Computed values

| compound | symmetry | theory | remark | result |
|---|---|---|---|---|
| U₂PdC₂ | #139 | DFT-HSE06 | doubtful | volume of the conventional unit cell 163.7 Å³; number of atoms in the cell 10 |
| AgLi4NBr2 | R-3m | PBEsol+D3(BJ) | - | volume of the unit cell (hexagonal axes) 369.2 Å³; number of formula units Z 3; volume per atom 15.38 Å³ |